Computed values

Calculations on ZnGe2 (Fm-3m) with GGA-PBEsol yield an energy of formation of 0.20 eV/atom.

With r²SCAN, we obtain for BaZnSnWO6 (R3m) an energy of formation of -2.21 eV/atom.

With optB88-vdW, we obtain for NbNi2Al (P4/mmm) (remark: doubtful: it includes the strain energy of another functional's geometry) an energy of formation of -0.43 eV/atom.

With r2SCAN+D3(BJ)-ATM, we obtain for SrBaO4 (Pmmn) (2 + 2 superlattice) an energy of formation of -2.07 eV/atom.